Simulation summary

Within r²SCAN, Hf₄Te₃Se [C2] is found to have a calculated bandgap of 0.00 eV.

TlHgMnCl₅ [C2/c] was studied in r²SCAN+U+rVV10, where its principal EFG component Vzz at the Tl site equals 8.43 ×10²¹ V/m², its quadrupole asymmetry parameter for thallium equals 0.53, its principal EFG component Vzz at the Mn site equals 1.52 ×10²¹ V/m², its quadrupole asymmetry parameter for manganese equals 0.95, its magnitude of CQ(Mn) equals 12.2 MHz and its highest pure quadrupole resonance frequency of manganese equals 3.24 MHz.